Computed values

Q: What does rev-vdW-DF2 give for Ga2PN (Amm2)?
A: The volume of the unit cell is 136.2 Å³, the number of atoms in the cell is 8 and the volume per atom is 17.02 Å³.

Q: What does SevenNet-0+D3(BJ) (machine-learned potential) give for NaMgHI2 (P2/m)?
A: The cell volume V is 122.1 Å³ and the number of formula units Z is 1.

Task: estimate the GGA-PBEsol result for GaB<sub>3</sub>Sb<sub>3</sub>P (R3m).
Answer: cell volume (hexagonal axes, Z = 3) 441.2 Å³

Q: What does GGA-PBEsol give for O3-NaScO<sub>2</sub> (R-3m)?
A: The unit cell volume (hexagonal axes, 12 atoms) is 139.5 Å³.

Task: estimate the SevenNet-0+D3(BJ) (machine-learned potential) result for α-trizinc divanadate.
Answer: unit cell volume (Z = 4) 594.1 Å³ and volume per atom 11.43 Å³

Task: estimate the r²SCAN result for magnesium dititanate (P2<sub>1</sub>).
Answer: unit cell volume (Z = 6) 544.3 Å³

Task: estimate the r²SCAN result for LiCuI<sub>2</sub> (I-42d).
Answer: unit-cell volume (16 atoms) 478.6 Å³

Q: What does HSE give for La<sub>2</sub>CrVO<sub>6</sub> (P2<sub>1</sub>/c)?
A: The unit cell volume is 237.6 Å³ and the number of formula units Z is 2.

Q: What does r²SCAN give for Cu<sub>3</sub>Mg<sub>4</sub>Hg<sub>4</sub>Ga<sub>3</sub>Te<sub>14</sub> (C222)?
A: The volume of the conventional unit cell is 1757 Å³, the number of atoms in the cell is 56 and the volume per atom is 31.38 Å³.

Q: What does r²SCAN give for Fe<sub>5</sub>Ge (P-3m1)?
A: The unit-cell volume (6 atoms) is 71.76 Å³.

Q: What does r²SCAN give for Mn4Ni7Zn (P4mm)?
A: The unit-cell volume is 139.6 Å³, the number of formula units Z is 1 and the volume per atom is 11.63 Å³.

Q: What does PET-MAD-S 1.6 (machine-learned potential) give for MoAlO<sub>2</sub> (R-3m)?
A: The cell volume V (hexagonal axes, Z = 3) is 133.5 Å³.